When Zr₄ZnC₂ (Cmcm) is calculated with r2SCAN, the unscreened Drude ħω_p is 2.95 eV, the smallest eigenvalue of the unscreened plasma frequency tensor is 2.21 eV, the lowest volume plasmon energy Ep is 17.01 eV, the fraction of incident sunlight absorbed by an opaque specimen is 51 %, the visible light transmittance of a 10 nm film is 35 % and the bandwidth of hyperbolic dispersion is 0.00 eV.
We ran r2SCAN on Ta₄Mo₅ (I4/mmm) and found that its unscreened Drude ħω_p is 6.43 eV, its smallest eigenvalue of the unscreened plasma frequency tensor is 6.08 eV, its lowest volume plasmon energy Ep is 14.73 eV, its plasmonic figure of merit −ε′/ε″ at 633 nm is 0.17, its fraction of incident sunlight absorbed by an opaque specimen is 33 % and its visible light transmittance of a 10 nm film is 18 %.
When CaY₂Si₂ (P4/mbm) is calculated with r2SCAN, the unscreened Drude ħω_p is 2.06 eV, the smallest eigenvalue of the unscreened plasma frequency tensor is 2.01 eV, the lowest volume plasmon energy Ep is 13.88 eV, the fraction of incident sunlight absorbed by an opaque specimen is 54 %, the visible light transmittance of a 10 nm film is 29 % and the bandwidth of hyperbolic dispersion is 0.00 eV.
We ran r2SCAN on ZrFe4Ag (F-43m) and found that its unscreened Drude ħω_p is 3.18 eV, its lowest volume plasmon energy Ep is 13.15 eV, its plasmonic figure of merit −ε′/ε″ at 633 nm is 0.23, its fraction of incident sunlight absorbed by an opaque specimen is 38 %, its visible light transmittance of a 10 nm film is 22 % and its mean imaginary part of the interband dielectric function from 800 to 2500 nm is 56.